DFT results

AlLaAg2 (R-3m) / WC / conventional cell volume (hexagonal axes, 12 atoms): 267.7 Å³
orthorhombic Sr2InN (Cmcm) / r²SCAN / conventional cell volume: 417.9 Å³ / number of atoms in the cell: 16 / volume per atom: 26.12 Å³
monoclinic Cs2Cu4ScReTe4Se4 (C2) / r²SCAN / conventional cell volume: 1062 Å³ / number of atoms in the cell: 32 / volume per atom: 33.18 Å³
CoIn2SnBi (P3m1) / HSE06 / conventional cell volume: 121.8 Å³ / number of formula units Z: 1 / volume per atom: 24.36 Å³